Γ phase (Fe4Zn9)
functional: DFT (r2SCAN)
cell volume V: 700.4 Å³
number of atoms in the cell: 52

Ga6NP4As [No. 156]
functional: LAK
remark: doubtful: the cell isn't fully relaxed
unit-cell volume (Z = 1): 239.3 Å³

TiTa5 [P2/m]
functional: hybrid DFT (HSE06)
conventional cell volume: 107.6 Å³
number of formula units Z: 1

scandium gallium telluride (Sc4GaTe3) [No. 221]
functional: r2SCAN+rVV10
conventional cell volume (Z = 1): 193.5 Å³

intermetallic Y2IrNi [No. 38]
functional: r2SCAN+rVV10
volume of the conventional unit cell (Z = 2): 164.7 Å³

AgSnSeI [No. 156]
functional: DFT (r2SCAN)
volume of the conventional unit cell (4 atoms): 124.7 Å³
volume per atom: 31.18 Å³

indium carbide (In2C) [No. 139]
functional: DFT (r2SCAN)
unit cell volume (Z = 4): 292.1 Å³

InAlSn2O6 [R3]
functional: MACE-MPA-0 (machine-learned potential)
unit cell volume (hexagonal axes): 382.7 Å³
number of formula units Z: 3

scrutinyite (plumbic oxide)
functional: DFT (LDA)
remark: doubtful: it relaxed to a cell whose proportions differ from the given one's by over 8%
unit cell volume: 156.9 Å³
number of atoms in the cell: 12

cesium sodium mercury sulfide (CsNaHgS2) [No. 119]
functional: hybrid DFT (HSE06)
volume of the unit cell: 284.6 Å³
number of atoms in the cell: 10

Hf5NbC6 [C2/m]
functional: DFT (r2SCAN)
cell volume V: 294.0 Å³
number of formula units Z: 2

alpha-TeI [P-1]
functional: MACE-MPA-0+D3(BJ) (machine-learned potential)
unit cell volume (Z = 8): 606.1 Å³

Ge5Sb3 [No. 221]
functional: r2SCAN+SOC
unit cell volume: 183.8 Å³
number of atoms in the cell: 8

intermetallic AgAuGa4 [No. 123]
functional: DFT (r2SCAN)
unit cell volume (6 atoms): 114.5 Å³

zincblende beryllium telluride
functional: DFT (r2SCAN)
unit cell volume: 181.6 Å³
number of formula units Z: 4

LN-type zinc tin trioxide
functional: BLYP
unit cell volume (hexagonal axes): 364.6 Å³
number of atoms in the cell: 30